First-principles data

TiTa2W2Cr in C2/m, No. 12 | PBE | unit cell volume (Z = 2): 197.4 Å³
NbRh in P21/m, No. 11 | PBEsol | unit cell volume: 62.00 Å³ | number of formula units Z: 2
ZnSnAs2 in Pmm2, No. 25 | PBEsol | unit cell volume: 100.3 Å³ | number of atoms in the cell: 4
AlLuO3 in P3m1, No. 156 | PBE | unit cell volume (Z = 1): 60.95 Å³